DFT results

Formula; Space group; Method; Area-weighted mean surface energy from the Wulff construction [J m⁻²]; Relative area of the most exposed facet family in the Wulff construction [%]; Equilibrium crystal shape (ECS) flatness; Wulff shape elongation; Wulff crystal sphericity; ΔEf (5 nm particle) [eV/atom]
NaFeAs2O7; #14; r2SCAN+U; 0.61; 33; 1.51; 1.14; 0.89; -1.582